DFT results

When hexagonal HfNb₃S₆ (space group P6₃22) is calculated with r²SCAN, the net magnetic moment is 0.91 μB/formula unit.

When orthorhombic Mg₃PN (space group Pnma) is calculated with r2SCAN+rVV10, the net magnetic moment is 0.00 μB/formula unit.

We ran r2SCAN+rVV10 on trigonal GaAlSeS₂ (space group P-3m1) and found that its net magnetic moment is 0.00 μB/formula unit.

When rhombohedral cobalt monogermanide (space group R-3m) is calculated with PBE, the net magnetic moment is 0.18 μB/formula unit.

When orthorhombic hafnium dioxide (space group Pbcn) is calculated with r²SCAN, the net magnetic moment is 0.00 μB/formula unit.

We ran r²SCAN on orthorhombic Sr₂InN (space group Cmcm) and found that its net magnetic moment is 0.00 μB/formula unit.

When monoclinic tin(II) tetrachloroaluminate (space group C2/c) is calculated with r2SCAN+rVV10, the net magnetic moment is 0.00 μB/formula unit.

When Mn4OsGe (space group Cmmm) is calculated with HSE06 (remark: another spin order may be lower), the net magnetic moment is 15.06 μB/formula unit.